DFT results

crystal  space group  theory  result
tetragonal Sr2LaPt  P4/nmm  DFT-r2SCAN  shortest Sr–Pt distance 3.01 Å; NN Sr–Sr separation 4.22 Å
W3Rh5  Amm2  DFT-r2SCAN  shortest W–Rh distance 2.69 Å
MnRh5Zn2  I4/mmm  DFT-r2SCAN  shortest Rh–Zn distance 2.62 Å; shortest Mn–Rh distance 2.66 Å; NN Rh–Rh separation 2.66 Å
Cs2AuF6  C2/m  DFT-r2SCAN  shortest Au–F distance 1.94 Å; shortest Cs–F distance 3.06 Å
tetragonal CePu4O10  I4/mmm  DFT-r2SCAN  shortest Pu–O distance 2.33 Å; shortest Ce–O distance 2.35 Å
monoclinic Ga2TeS2  Cc  DFT-r2SCAN  shortest Ga–S distance 2.33 Å; shortest Ga–Te distance 2.53 Å
tetragonal Zr4Zn3In  P4/mmm  DFT-r2SCAN  shortest Zr–Zn distance 2.87 Å; shortest Zr–In distance 3.10 Å
tetragonal Hf4RhCu  P4/mmm  DFT-r2SCAN  shortest Hf–Rh distance 2.81 Å; shortest Hf–Cu distance 2.84 Å
rhombohedral Bi6TeO12  R-3  r2SCAN+rVV10  shortest Te–O distance 1.94 Å; shortest Bi–O distance 2.17 Å
monoclinic Ba2GdAg5Se6  C2/m  r2SCAN+rVV10  shortest Ag–Se distance 2.52 Å; shortest Gd–Se distance 2.90 Å; shortest Ba–Se distance 3.27 Å
monoclinic CoPtSe4  P2/m  r2SCAN+rVV10  shortest Co–Se distance 2.37 Å; shortest Pt–Se distance 2.49 Å
hexagonal Hf4AuGeN2  P-6m2  DFT-r2SCAN  shortest Hf–N distance 2.24 Å; shortest Hf–Ge distance 2.81 Å; shortest Hf–Au distance 2.90 Å
monoclinic Mg16InAl12  Cm  DFT-r2SCAN  NN Al–Al separation 2.66 Å; shortest Mg–Al distance 2.86 Å; shortest In–Al distance 2.88 Å; NN Mg–Mg separation 3.02 Å
monoclinic Cs2K4Cu2O5  C2/m  DFT-r2SCAN  shortest Cu–O distance 1.83 Å; shortest K–O distance 2.61 Å; shortest Cs–O distance 3.00 Å
tetragonal KAcSnBr6  P42nm  r2SCAN+rVV10  shortest Sn–Br distance 2.95 Å; shortest Ac–Br distance 3.03 Å; shortest K–Br distance 3.16 Å
orthorhombic La2Rh4Sn3  Cmce  DFT-r2SCAN  shortest Rh–Sn distance 2.67 Å; shortest La–Rh distance 2.85 Å
Sr2PbPuO6  P21/c  DFT-r2SCAN  shortest Pu–O distance 2.05 Å; shortest Pb–O distance 2.46 Å; shortest Sr–O distance 2.48 Å
rhombohedral FrBi(SO4)2  R-3  DFT-r2SCAN  shortest S–O distance 1.45 Å; shortest Bi–O distance 2.36 Å; shortest Fr–O distance 3.21 Å
orthorhombic barium thiosilicate  Ama2  r2SCAN+rVV10  shortest Si–S distance 2.13 Å; shortest Ba–S distance 2.97 Å
Pd2Ag2AuIn2  C2/m  DFT-r2SCAN  shortest Pd–In distance 2.74 Å; shortest Ag–In distance 2.85 Å; shortest Pd–Au distance 2.89 Å
monoclinic C12H7N3OS  Cc  r2SCAN+rVV10  shortest C–H distance 1.08 Å; shortest C–N distance 1.16 Å; shortest C–O distance 1.21 Å; NN C–C separation 1.39 Å; shortest C–S distance 1.73 Å
orthorhombic Ca6AgZn2  Immm  DFT-r2SCAN  NN Zn–Zn separation 2.48 Å; shortest Ca–Zn distance 3.04 Å; shortest Ca–Ag distance 3.27 Å
trigonal Ca6Sn2O  P-3m1  DFT-r2SCAN  shortest Ca–O distance 2.39 Å; shortest Ca–Sn distance 3.46 Å
SnNbF6  C2/m  DFT-r2SCAN  shortest Nb–F distance 1.98 Å; shortest Sn–F distance 2.40 Å
cubic CuAlCr4Te8  F-43m  r2SCAN+rVV10  shortest Cu–Te distance 2.59 Å; shortest Al–Te distance 2.62 Å; shortest Cr–Te distance 2.71 Å
orthorhombic Y3Ga3Si  Imm2  DFT-r2SCAN  shortest Ga–Si distance 2.38 Å; NN Ga–Ga separation 2.47 Å; shortest Y–Si distance 3.00 Å; shortest Y–Ga distance 3.01 Å
smithite (AgAsS2)  -  DFT-r2SCAN  shortest As–S distance 2.23 Å; shortest Ag–S distance 2.53 Å
BaMnMoO6  P312  r2SCAN+U  shortest Mn–O distance 1.90 Å; shortest Mo–O distance 1.91 Å; shortest Ba–O distance 2.69 Å
FrCr3S5  C2/m  DFT-r2SCAN  shortest Cr–S distance 2.36 Å; shortest Fr–S distance 3.44 Å
monoclinic Ti2CoRhSb2  Pm  DFT-r2SCAN  shortest Ti–Co distance 2.50 Å; shortest Co–Sb distance 2.53 Å; shortest Ti–Rh distance 2.59 Å; shortest Rh–Sb distance 2.62 Å
NiPt  P-1  DFT-r2SCAN  shortest Ni–Pt distance 2.55 Å; NN Ni–Ni separation 2.61 Å
orthorhombic In2Po3  Imm2  r2SCAN+rVV10  shortest In–Po distance 2.84 Å